DFT results

amorphous zinc gallium indium tin oxide (Ga/(Zn+Ga+In+Sn) = 0.27, In/(Zn+Ga+In+Sn) = 0.23, Sn/(Zn+Ga+In+Sn) = 0.22) / r2SCAN+rVV10 (remark: a learned potential made the glass) / optical relative permittivity ε_opt: 4.12 / ε_static: 14.2
Ge₃AsP₂ (C2/m) / r2SCAN+rVV10 / Ge phonon band center: 193 cm-1 / As phonon band center: 168 cm-1 / P phonon band center: 286 cm-1
D03 Ni₃Sb / r2SCAN meta-GGA / ⟨q_Bader⟩(Ni): -0.09 e / ⟨q_Bader⟩(Sb): 0.27 e
KAuSe₅ (Ibam) / r2SCAN+rVV10 / ⟨q_Bader⟩(K): 0.83 e / ⟨q_Bader⟩(Au): -0.02 e / ⟨q_Bader⟩(Se): -0.16 e
Y2CuO2 (I4/mmm), on the lattice of Y2AuO2 / DFT-LDA / D(E) averaged from about 0.2 eV below to about 0.2 eV above EF: 0.221 states/eV per atom
EuPd₃Al₂ (P6/mmm) / r2SCAN meta-GGA / NN Pd–Al separation: 2.55 angstrom / NN Eu–Al separation: 3.26 angstrom
ordered Ge₀.₂₅Si₀.₇₅C (P4̄m2), +1.5% uniaxial strain along [001] / HSE06 hybrid DFT / calculated minimum direct band gap: 2.414 eV
AuGeP (Cc) / r2SCAN+rVV10 / K0: 96 GPa
ordered Ta₀.₆Nb₀.₄ (I4/mmm), point defect Nb_Ta⁰ (next to 8 Nb), 25-atom cell, Nb-rich / r2SCAN+SOC (remark: doubtful: it includes the strain energy of another functional's geometry) / ΔEf: -0.04 eV
palladium selenate (C2/c), CB electrons / r2SCAN with spin–orbit coupling (remark: The undoped crystal's own electrons and holes change the coefficient by 10 μV/K or more up to 10¹⁸ per cm³ at 900 K, and the second set's often at heavier doping and lower temperature too. Those values hang on the gap, and on giving electrons and holes the same relaxation time. r2SCAN usually makes a gap too narrow. HSE06 gives these bands a gap of 3.26 eV) / Seebeck coefficient (1e+18 cm⁻³ doping, 600 K): -818 μV K⁻¹ / Seebeck coefficient (1e+19 cm⁻³ doping, 600 K): -620 μV K⁻¹ / Seebeck coefficient (1e+20 cm⁻³ doping, 600 K): -421 μV K⁻¹ / Seebeck coefficient (1e+21 cm⁻³ doping, 600 K): -225 μV K⁻¹
CrFeIr₂ (Pmmm) / DFT-LDA / D(E) averaged from about 0.2 eV below to about 0.2 eV above EF: 1.125 states/eV per atom / ⟨vF⟩: 3.387 10⁵ m/s / spin polarisation of the electronic states near the Fermi level: 1.09 % / VRH shear modulus G: 196.8 GPa / VRH-averaged elastic modulus E: 487.4 GPa / maximum site-projected spin moment: 1.624 Bohr magnetons
orthorhombic Al₄CO₄(110)/hexagonal MoTe₂(0001) interface / r2SCAN+rVV10 / work of interfacial separation: 0.285 J/m^2 / shortest nearest-neighbor distance across the interface: 2.82 angstrom / interface dipole barrier: 0.518 eV
lithium orthoniobate (Pmn2₁), at 600 K / r2SCAN meta-GGA / lattice component of thermal conductivity (κl): 5.8 W/m-K / lattice thermal conductivity without isotope scattering: 5.8 W/m-K / κ_lat (grain size 100 nm): 4.5 W/m-K / lattice thermal diffusivity: 1.7 mm²/s / volumetric heat capacity at constant volume: 3.38 MJ/(m³ K) / specific-heat-weighted anharmonic phonon linewidth in percent of frequency: 4.5
tetragonal BiOI (P4/nmm), at 300 K / r2SCAN+rVV10 / cubic force at classical thermal amplitudes (% of harmonic): 17 / percentage contribution of four-phonon processes to the scattering of heat-carrying phonons: 15 / coherences' conductivity κC as a percentage of total lattice thermal conductivity: 4
SbAsS₃ (Pnma), mobile holes (h⁺) / HSE06 with spin–orbit coupling / Seebeck coefficient (1e+18 cm⁻³ doping, 600 K): 704 μV K⁻¹ / Seebeck coefficient (1e+19 cm⁻³ doping, 600 K): 506 μV K⁻¹ / Seebeck coefficient (1e+20 cm⁻³ doping, 600 K): 311 μV K⁻¹ / Seebeck coefficient (1e+21 cm⁻³ doping, 600 K): 128 μV K⁻¹
β-Li2TiO3 (C2/c), holes / r2SCAN with spin–orbit coupling / Seebeck coefficient (1e+18 cm⁻³ doping, 900 K): 846 μV K⁻¹ / Seebeck coefficient (1e+19 cm⁻³ doping, 900 K): 648 μV K⁻¹ / Seebeck coefficient (1e+20 cm⁻³ doping, 900 K): 450 μV K⁻¹ / Seebeck coefficient (1e+21 cm⁻³ doping, 900 K): 256 μV K⁻¹
PrLuO₃ perovskite / r2SCAN meta-GGA / ⟨q_Bader⟩(Pr): 2.17 e / ⟨q_Bader⟩(Lu): 2.16 e / ⟨q_Bader⟩(O): -1.44 e
V₆O₇F₅ (P1) / r2SCAN+U / atomic volume: 10.8 A^3/atom
tetragonal SrMoO₄(001)/orthorhombic ZnGeN₂(010) interface / r2SCAN+rVV10 / work of interfacial separation: 1.61 J/m^2 / shortest nearest-neighbor distance across the interface: 1.81 angstrom / interface dipole barrier: -0.424 eV
Cu₂MgGeS₂Te₂ (Fmm2), on the lattice of Cu2CdGeS2Te2 / DFT (PBEsol) / lowest zone-center optical phonon frequency (negative if imaginary): 52.22 cm-1
Na₃TlF₇ (Cm) / r2SCAN meta-GGA / μ0M: 0.078 T / DOS spin polarization at EF: -100 %
In₇Te₁₀ (R32), at 600 K / r2SCAN+rVV10 / cubic force at classical thermal amplitudes (% of harmonic): 29 / percentage contribution of four-phonon processes to the scattering of heat-carrying phonons: 34 / coherences' conductivity κC as a percentage of total lattice thermal conductivity: 38
Rh6FeCuGa8 (I4/mmm) / DFT (PBEsol) / D(E) averaged from about 0.4 eV below to about 0.4 eV above EF: 0.409 states/eV per atom / spin polarisation of the electronic states near the Fermi level: -1.20 % / maximum site-projected spin moment: 1.433 Bohr magnetons
Ca₄Ti₃O₁₀ (I4/mmm), on the lattice of Ca4Zr3O10 / HSE06 hybrid DFT / calculated energy gap: 3.02 eV